DFT results

MgCdS2 in P3m1; PET-OMAD-S (machine-learned potential); lowest optical phonon frequency at Γ (imaginary shown as negative): 36.78 cm⁻¹; directionally averaged linear coefficient of thermal expansion (CTE) at room temperature: 4.136 ppm/K; CTE perpendicular to c at room temperature: 4.972 ppm/K; CTE ∥ c at room temperature: 2.462 ppm/K; Gruneisen gamma at room temperature: 0.449; C<sub>p</sub> at room temperature: 90.68 J/(mol K)
TiAl3-type TlPd3 in I4/mmm; PET-OMAD-S (machine-learned potential); lowest optical phonon frequency at Γ (imaginary shown as negative): 108.0 cm⁻¹; directionally averaged linear coefficient of thermal expansion (CTE) at room temperature: 12.84 ppm/K; Gruneisen gamma at room temperature: 2.384; C<sub>p</sub> at room temperature: 99.36 J/(mol K); S(298.15 K): 161.24 J/(mol K)
BeHfSi in P6<sub>3</sub>/mmc, hexagonal; GGA-PBEsol; lowest optical phonon frequency at Γ (imaginary shown as negative): 134.1 cm⁻¹; directionally averaged linear coefficient of thermal expansion (CTE) at room temperature: 6.864 ppm/K; CTE perpendicular to c at room temperature: 6.132 ppm/K; CTE ∥ c at room temperature: 8.328 ppm/K; Gruneisen gamma at room temperature: 1.370; C<sub>p</sub> at room temperature: 58.53 J/(mol K)
alpha-Ti in P63/mmc; PET-OMAD-S (machine-learned potential); lowest optical phonon frequency at Γ (imaginary shown as negative): 135.9 cm⁻¹; directionally averaged linear coefficient of thermal expansion (CTE) at room temperature: 3.932 ppm/K; Gruneisen gamma at room temperature: 0.554; C<sub>p</sub> at room temperature: 23.33 J/(mol K); S(298.15 K): 30.18 J/(mol K) [measured: linear thermal expansion coefficient = 8.6 10⁻⁶/K (α, 293 K), Grüneisen parameter = 1.2 (hcp, 293 K), heat capacity = 25 J/(mol K) (at STP), standard entropy = 30.5 J/(mol K) (298 K)]
C15 HfNi2 in Fd-3m; PET-OMAD-S (machine-learned potential); lowest optical phonon frequency at Γ (imaginary shown as negative): 95.83 cm⁻¹; directionally averaged linear coefficient of thermal expansion (CTE) at room temperature: 11.09 ppm/K; Gruneisen gamma at room temperature: 1.971; C<sub>p</sub> at room temperature: 71.82 J/(mol K); S(298.15 K): 104.52 J/(mol K)
Ga<sub>2</sub>AlP<sub>3</sub> in I-4m2, tetragonal; GGA-PBEsol; lowest optical phonon frequency at Γ (imaginary shown as negative): 95.60 cm⁻¹; directionally averaged linear coefficient of thermal expansion (CTE) at room temperature: 4.231 ppm/K; Gruneisen gamma at room temperature: 0.617; C<sub>p</sub> at room temperature: 128.82 J/(mol K); S(298.15 K): 147.66 J/(mol K)
ordered In<sub>0.5</sub>Ga<sub>0.5</sub>N in I-42d, tetragonal; PET-OMAD-S (machine-learned potential); lowest optical phonon frequency at Γ (imaginary shown as negative): 133.6 cm⁻¹; directionally averaged linear coefficient of thermal expansion (CTE) at room temperature: 4.163 ppm/K; Gruneisen gamma at room temperature: 0.808; C<sub>p</sub> at room temperature: 37.84 J/(mol K); S(298.15 K): 40.40 J/(mol K)
calcite-type LuBO<sub>3</sub>; PET-OMAD-S (machine-learned potential); lowest optical phonon frequency at Γ (imaginary shown as negative): 86.94 cm⁻¹; directionally averaged linear coefficient of thermal expansion (CTE) at room temperature: 10.48 ppm/K; Gruneisen gamma at room temperature: 1.346; C<sub>p</sub> at room temperature: 88.35 J/(mol K); S(298.15 K): 110.10 J/(mol K) [measured: linear thermal expansion coefficient = 13 10⁻⁶/K (calcite, along c)]
L12 Ni<sub>3</sub>Ge; PET-OMAD-S (machine-learned potential); lowest optical phonon frequency at Γ (imaginary shown as negative): 173.0 cm⁻¹; directionally averaged linear coefficient of thermal expansion (CTE) at room temperature: 12.05 ppm/K; Gruneisen gamma at room temperature: 2.143; C<sub>p</sub> at room temperature: 94.60 J/(mol K); S(298.15 K): 115.68 J/(mol K)
AuCu<sub>2</sub> in Fd-3m, cubic; GGA-PBEsol; lowest optical phonon frequency at Γ (imaginary shown as negative): 56.71 cm⁻¹; directionally averaged linear coefficient of thermal expansion (CTE) at room temperature: 17.40 ppm/K; Gruneisen gamma at room temperature: 2.858; C<sub>p</sub> at room temperature: 75.36 J/(mol K); S(298.15 K): 119.94 J/(mol K)
ZrNi<sub>2</sub>Si<sub>2</sub> in I4/mmm, tetragonal; PET-OMAD-S (machine-learned potential); lowest optical phonon frequency at Γ (imaginary shown as negative): 164.6 cm⁻¹; directionally averaged linear coefficient of thermal expansion (CTE) at room temperature: 9.365 ppm/K; Gruneisen gamma at room temperature: 1.722; C<sub>p</sub> at room temperature: 110.55 J/(mol K); S(298.15 K): 127.15 J/(mol K)
Ga<sub>2</sub>AlP<sub>2</sub>As in I-4m2, tetragonal; PET-OMAD-S (machine-learned potential); lowest optical phonon frequency at Γ (imaginary shown as negative): 79.22 cm⁻¹; directionally averaged linear coefficient of thermal expansion (CTE) at room temperature: 4.673 ppm/K; Gruneisen gamma at room temperature: 0.604; C<sub>p</sub> at room temperature: 132.48 J/(mol K); S(298.15 K): 164.04 J/(mol K)
PbSnSSe in R3m, rhombohedral; PET-OMAD-S (machine-learned potential); lowest optical phonon frequency at Γ (imaginary shown as negative): 39.95 cm⁻¹; directionally averaged linear coefficient of thermal expansion (CTE) at room temperature: 23.44 ppm/K; Gruneisen gamma at room temperature: 2.366; C<sub>p</sub> at room temperature: 102.48 J/(mol K); S(298.15 K): 188.80 J/(mol K)
NiSe<sub>2</sub> in Pa-3, cubic; GGA-PBEsol; lowest optical phonon frequency at Γ (imaginary shown as negative): 96.57 cm⁻¹; directionally averaged linear coefficient of thermal expansion (CTE) at room temperature: 12.22 ppm/K; Gruneisen gamma at room temperature: 1.681; C<sub>p</sub> at room temperature: 73.65 J/(mol K); S(298.15 K): 101.79 J/(mol K) [measured: heat capacity = 74.5 J/(mol K) (298 K), standard entropy = 24.74 cal/(mol K) (pyrite, powder, 298.15 K, calorimetry)]
O3-NaRhO<sub>2</sub>; PET-OMAD-S (machine-learned potential); lowest optical phonon frequency at Γ (imaginary shown as negative): 172.6 cm⁻¹; directionally averaged linear coefficient of thermal expansion (CTE) at room temperature: 14.96 ppm/K; Gruneisen gamma at room temperature: 1.745; C<sub>p</sub> at room temperature: 80.20 J/(mol K); S(298.15 K): 72.32 J/(mol K)
C54 TiSi<sub>2</sub> in Fddd, orthorhombic, at p = 12 GPa; GGA-PBEsol; lowest optical phonon frequency at Γ (imaginary shown as negative): 205.2 cm⁻¹; directionally averaged linear coefficient of thermal expansion (CTE) at room temperature: 6.400 ppm/K; Gruneisen gamma at room temperature: 1.437; C<sub>p</sub> at room temperature: 63.00 J/(mol K); S(298.15 K): 54.93 J/(mol K) [measured: TiSi2 (Fddd) at ambient pressure: heat capacity = 65.49 J/(mol K) (298 K), standard entropy = 61.1 J/(mol K) (298.15 K); TiSi2 (orthorhombic, Fddd) at ambient pressure: linear thermal expansion coefficient = 10.4 10⁻⁶/K]